DFT results

crystal & symmetry & case & method & remark & result \\
\hline
cubic (NH4)2PdBr6 & Fm-3m & - & HSE06 & - & calculated E_g (direct) 1.20 eV; calculated band gap with SOC 1.11 eV \\
monoclinic Ba2Ir3O8 & C2/m & (100) surface plane & r2SCAN & - & valence band maximum below the vacuum level 1.64 eV \\
tetragonal La2Zn4Ga3Sn & P-4m2 & neutral native Zn interstitial (Zn_i), 30-site supercell, all Δμ = 0 relative to the elemental phases & HSE06 & doubtful: it includes the strain energy of another functional's geometry & E_form 2.44 eV \\
trigonal InGaSTe & P-3m1 & - & r2SCAN+D3(BJ) & - & lattice parameter a 3.951 Å; cell parameter along the c axis 16.63 Å; ρ 5.086 g/cm3; mean NN distance 2.570 Å; shortest In–X distance (X in the first shell) 2.609 Å; maximum first-shell bond length around indium 2.769 Å \\
trigonal CaZrTeO6 & P-31c & - & r2SCAN & - & mean Bader effective charge Q_B of Ca 1.68 e; mean Bader effective charge Q_B of Zr 2.68 e; mean Bader effective charge Q_B of Te 3.44 e; mean Bader effective charge Q_B of O -1.30 e \\
monoclinic Ag2PO3F & C2/c & native Ag interstitial (Ag_i), in the growth limit that most favours this defect & r2SCAN with HSE06 band edges & further charges may be stable & defect formation energy of the -1 charge state for E_F at the valence band edge 3.74 eV \\
monoclinic BaTi2AlO6 & Cm & neutral F at an interstitial site (F_i), 30-site supercell, all Δμ = 0 relative to the elemental phases & r2SCAN+rVV10 & doubtful: it includes the strain energy of another functional's geometry & E_form -1.76 eV \\
monoclinic Rb2Mg3Br8 & C2/m & - & r2SCAN+rVV10 & - & mean Bader basin volume V_Bader of Rb 28.4 Å^3; mean Bader basin volume V_Bader of Mg 6.0 Å^3; mean Bader basin volume V_Bader of Br 39.9 Å^3 \\
V4Ni2P3 & - & (010) film, film thickness ca. 10 Å, Miller–Bravais indices {10-10} in the hexagonal parent, Nb substitution at the outermost V positions & PBEsol & - & mean NN distance 2.297 Å; thickness between the outermost atoms 9.388 Å; distance from a substituted site to the nearest host atom in the film 2.513 Å \\
HoTi2Al & R-3m & - & r2SCAN & 4f moments left out & total magnetic moment per atom 0.00 Bohr magnetons per atom \\
Pd3S & Cmcm & (001) surface & r2SCAN & - & E_surf 1.06 J m⁻² \\
Ni3GeTe2 & - & sheet & HSE06+D3(BJ) & - & calculated band-gap energy 0.00 eV \\
hexagonal Ti4CuAuN2 & P-6m2 & - & r2SCAN & - & Young's modulus E 190 GPa; Poisson's ratio 0.32; ρ 7.75 g/cm3; bulk modulus under hydrostatic loading 178 GPa \\
Rb2Ag4S3 & C2/m & - & r2SCAN & - & electronic band gap at the r2SCAN level without SOC 0.44 eV \\
PdSnS & Pca21 & - & HSE06 & - & calculated E_g (direct) 0.63 eV; calculated band gap with SOC 0.33 eV; calculated SOC-corrected minimum direct gap 0.60 eV \\
orthorhombic CsZnSbTe3 & Cmcm & - & r2SCAN+rVV10 & - & CIELAB lightness 72; CIE 1976 a* coordinate -4; CIELAB b* 4; CIE 1976 a,b chroma 6 \\